With r2SCAN, we obtain for YScPd4Ga2 [P-6m2] a conventional cell volume (Z = 1) of 142.3 Å³.